Computed values

AMSET without the carriers' screening of phonons (r2SCAN's bands fitted to HSE06's, with spin-orbit coupling) run on CdGaSbTe [Pmn21], temperature: 300, bands: hse06, carriers: electrons, doping: 19 finished: n-type Seebeck coefficient S (10¹⁹ cm⁻³, 300 K, AMSET) = -53 μV K⁻¹, AMSET-calculated power factor (PF) at 300 K, maximised over electron concentration = 6.3 μW/(cm K²), AMSET-calculated best-axis power factor (PF) at 300 K, maximized over electron concentration = 6.8 μW/(cm K²), n-type power factor anisotropy at 300 K (AMSET, best-axis peak over worst-axis value at the same doping) = 1.1, peak dimensionless figure of merit for electron carriers at 300 K with an assumed phonon thermal conductivity κph = 0.17
AMSET without the carriers' screening of phonons (r2SCAN's bands fitted to HSE06's, with spin-orbit coupling) run on triclinic LaCo4Sn3Sb9 [P1, No. 1] finished: n-type Seebeck coefficient S (10¹⁹ cm⁻³, 300 K, AMSET) = -332 μV K⁻¹, polar optical phonon scattering rate of electrons in the pure crystal at 300 K = 19.0 per ps, Fröhlich scattering fraction for electrons in the impurity-free crystal at 300 K = 92 %, electron conductivity σn at 300 K (10¹⁹ electrons/cm³, AMSET) = 274 S/cm